r²SCAN+U+rVV10 run on O'3-NaNiO2 finished: unit cell volume (Z = 2) = 77.76 Å³, volume per atom = 9.720 Å³
PET-OMat-S (machine-learned potential) run on AlLaSi (P63/mmc, no. 194) finished: unit cell volume = 137.9 Å³, number of atoms in the cell = 6
DFT-r2SCAN run on Na2Sb (P-62m, no. 189) finished: unit cell volume = 241.8 Å³, number of atoms in the cell = 9, volume per atom = 26.87 Å³
DFT-r2SCAN run on AgBiF4 (P4/mmm, no. 123) finished: unit cell volume = 91.08 Å³, number of formula units Z = 1
DFT-PBEsol run on Sb2Sr2Zn (Cmc21, no. 36) finished: unit cell volume = 623.3 Å³, number of atoms in the cell = 20
DFT-r2SCAN run on NbP8Pd (C2, no. 5) finished: unit cell volume (Z = 2) = 351.8 Å³
DFT-r2SCAN run on Co2Ga5La (Immm, no. 71) finished: unit cell volume (16 atoms) = 268.9 Å³
r²SCAN+SOC run on Mg6Bi2N (Fm-3m) finished: unit cell volume (36 atoms) = 736.0 Å³
DFT (LDA) run on β-SeSn finished: unit cell volume = 201.1 Å³, number of atoms in the cell = 8
DFT-r2SCAN run on FLiRaS (P4/nmm, no. 129) finished: unit cell volume (8 atoms) = 169.8 Å³, volume per atom = 21.23 Å³
PET-OMAD-S (machine-learned potential) run on CuAu-ordered CuInTe2 finished: unit cell volume (4 atoms) = 119.1 Å³, volume per atom = 29.77 Å³
r²SCAN+rVV10 run on F16IrLi4O8Re3 (Pmm2, no. 25) finished: unit cell volume (Z = 1) = 377.9 Å³